DFT results

monoclinic Cs3TlW2S8 [Pc] by HSE06+D3 => formation energy -0.9 eV/atom
cubic Sr2ScNbO6 [Fm-3m], cell parameters taken from Ba2ScNbO6 by PBEsol => lowest optical phonon at the zone centre (negative if imaginary) -139.1 cm⁻¹
Ge2MoO6 [C2/c] by r²SCAN+U => hole mass (along c) 1.9 m_e, hole mass (along b) 6.1 m_e, hole mass (normal to the bc plane) 32 m_e
orthorhombic KSc2F7 [Cmmm], V_K center, in the growth regime where the defect forms most readily by r²SCAN with HSE06 band edges (remark: further charges may be stable) => formation energy with Fermi level at valence band top (charge 0) 0.90 eV, formation energy with Fermi level at valence band top (charge -1) 3.45 eV
triclinic MgCo4P12O36 [P1] by r²SCAN+U => field gradient Vzz (Mg) -0.82 ×10²¹ V/m², field gradient's asymmetry (Mg) 0.87, quadrupole coupling size (Mg) 3.97 MHz, highest NQR line (Mg) 1.07 MHz
orthorhombic ZnIn2SnO6 [Ibca] by r²SCAN+rVV10 => formation energy -1.8 eV/atom
orthorhombic Th2FeB10 [Pbam] by r2SCAN => states at Fermi level with spin-orbit coupling 0.22 per eV per atom
orthorhombic Ra3SrPo4 [Cmmm] by r²SCAN shifted to the HSE06 gap + SOC => calculated onset above band gap 0.28 eV, onset of direct absorption at 10 per μm 2.16 eV, direct absorption at 589 nm 8.4 per μm, efficiency of an ideal solar cell 0.5 μm thick by direct absorption 25.9 %
BN (0001) [P6_3/mmc] on top of NbFeSb (110) [F-43m] by r²SCAN+rVV10 with HSE06 band edges => valence offset (film less substrate) -2.43 eV, conduction offset (film less substrate) 1.83 eV
trigonal C7H8MnO7 [P3_221] by HSE06 => electronic permittivity 2.54, refractive index 1.59, birefringence 0.036, reflectance below the gap 0.052, electronic polarisability 20.4 Å³ per formula unit
monoclinic BiInSe2 [C2] by r²SCAN+rVV10 => volume 31 Å³/atom
Na2ZnSnO4 [P2/m] by r2SCAN => density 5.35 g/cm³, energy above competing phases 32 meV/atom, cohesive energy 4.10 eV/atom